{"formula": "CaNiIn4", "sg": "Pmma", "xc": "DFT-r2SCAN", "ε_2^inter(3 eV)": 15, "ε_2^inter(5 eV)": 4.4}
{"formula": "Zr3Ba4O10", "sg": "I4/mmm", "xc": "DFT-r2SCAN", "position of the strongest infrared absorption band [cm-1]": 500, "infrared intensity I_IR of the strongest IR-active phonon [km/mol]": 4369, "sum of infrared (IR) band intensities [km/mol]": 21104, "highest polar LO phonon frequency [cm-1]": 685}
{"formula": "pentahydrite (MgSO4·5H2O)", "xc": "r²SCAN+rVV10", "mean Bader effective charge Q_B of Mg [e]": 1.78, "mean Bader effective charge Q_B of H [e]": 0.64, "mean Bader effective charge Q_B of S [e]": 4.10, "mean Bader effective charge Q_B of O [e]": -1.36}
{"formula": "Au2RuZr", "sg": "P4/mmm", "xc": "DFT-r2SCAN", "Ru quadrupolar coupling constant C_Q (absolute value) [MHz]": 79.5, "position of the highest-frequency peak in the ruthenium NQR spectrum [MHz]": 23.8}
{"formula": "elemental silicon", "case": "aluminum–gold complex (Al_Si–Au_Si)", "xc": "DFT-HSE06", "remark": "shallow levels aren't counted", "most positive stable charge state [e]": 1, "min. stable charge state [e]": -2}
{"formula": "BiGaIn2", "sg": "P4/mmm", "xc": "r²SCAN+rVV10", "partial DOS of In 5s states at E_F per eV and In atom": 0.16, "partial DOS of In 5p states at E_F per eV and In atom": 0.23, "partial DOS of Ga 4s states at E_F per eV and Ga atom": 0.16, "partial DOS of Ga 4p states at E_F per eV and Ga atom": 0.26, "partial DOS of Bi 6s states at E_F per eV and Bi atom": 0.037, "partial DOS of Bi 6p states at E_F per eV and Bi atom": 0.62}
{"formula": "ML MoSSe (S side down) supported on Td-MoTe2", "xc": "r²SCAN+rVV10 with HSE06 band edges", "remark": "this method failed a lab check: a barrier's change between two contacts, against spectra", "Φ_Bn [eV]": 0.401, "Φ_Bp [eV]": 1.55}
{"formula": "BiPt2Y5", "sg": "I4/mcm", "xc": "DFT-r2SCAN", "ε_2^inter(0.5 eV)": 65, "ε_2^inter(0.75 eV)": 40, "ε_2^inter(1 eV)": 31, "ε_2^inter(1.25 eV)": 24, "ε_2^inter(1.5 eV)": 22, "ε_2^inter(2 eV)": 12}
{"formula": "C12H24CdN10O10", "sg": "P-1", "xc": "r²SCAN+rVV10", "effective hole mass along a direction 11 degrees from the crystallographic b axis [m0]": 10, "hole effective mass at 11° from the normal to the bc plane [m0]": 13}
{"formula": "Mg2TiRh2", "sg": "Cmmm", "xc": "DFT-r2SCAN", "450 nm reflectance [%]": 53, "550 nm reflectance [%]": 53, "633 nm reflectance [%]": 55, "650 nm reflectance [%]": 55}
{"formula": "BaF2(111) [Fm-3m] on an AgAlTe2(101) [I-42d] substrate, fit 2", "xc": "r²SCAN+rVV10", "work of separation [J/m2]": 0.555, "shortest nearest-neighbor distance across the interface [Å]": 1.71, "interfacial dipole [eV]": -1.06}
{"formula": "LiCm(CN2)2", "sg": "P21/m", "xc": "DFT-r2SCAN", "electron band mass [m0]": 7.60}